Computed values

Compound  Symmetry  System  Method  Remark  Result
amorphous InGaZnO4  -  Nb on Zn's site, mean over sites  r2SCAN  the same calculation in HSE06 failed its lab check; a learned potential made the glass; only 1 of 6 sites gave a value  transition level ε(+3/+2) measured from the VBM 2.52 eV; transition level ε(+2/+1) measured from the VBM 1.14 eV
hexagonal La2O3  P-3m1  Si on La's site next to interstitial H  r2SCAN  -  transition level ε(+2/0) measured from the VBM 2.77 eV; transition level ε(0/-2) measured from the VBM 4.01 eV
Rb2K2OI2  I4/mmm  Ba on K's site  r2SCAN+rVV10 with HSE06 band edges  further charges may be stable  transition level ε(+1/0) measured from the VBM 2.30 eV; transition level ε(+1/0) measured down from the CBM 0.14 eV
wurtzite aluminum nitride  -  complex formed by Sc on the Al site and O on the N site  PBE0  -  transition level ε(+1/0) measured from the VBM 5.19 eV; transition level ε(0/-1) measured from the VBM 5.53 eV
AgBi2Se3Cl  P21/m  Sr on Ag's site  r2SCAN+rVV10 with HSE06 band edges  -  transition level ε(+1/0) measured from the VBM 1.10 eV; transition level ε(+1/0) measured down from the CBM 0.00 eV
a-O66.67Ti33.33  -  Cl interstitial, mean across sites  r2SCAN  the same calculation in HSE06 failed its lab check; a learned potential made the glass  transition level ε(+1/0) measured from the VBM 1.61 eV; transition level ε(0/-1) measured from the VBM 0.65 eV; transition level ε(+1/-1) measured from the VBM 1.13 eV
beta-strontium orthosilicate  P21/c  native Sr interstitial  HSE06  further charges may be stable  transition level ε(+2/+1) measured from the VBM 5.29 eV; transition level ε(+2/+1) measured down from the CBM 1.04 eV; transition level ε(+1/0) measured from the VBM 5.71 eV; transition level ε(+1/0) measured down from the CBM 0.63 eV
Ag2SnSeS2  Cmc21  F on the Se site  r2SCAN+rVV10 with HSE06 band edges  -  transition level ε(+1/0) measured from the VBM 0.57 eV; transition level ε(+1/0) measured down from the CBM 0.48 eV; transition level ε(0/-1) measured from the VBM 0.60 eV; transition level ε(0/-1) measured down from the CBM 0.44 eV